Compound & Space group & Theory & Result \\
\hline
triclinic C$_2$H$_6$AuO$_2$PS$_2$ & P-1, no. 2 & r2SCAN+rVV10 & hole effective mass along the c axis 0.26 m0 \\
2H-chromium disulfide & P6$_3$/mmc, no. 194 & r2SCAN+rVV10 & effective mass of holes in the a–b plane 4.5 m0; hole effective mass along the c axis 5.0 m0 \\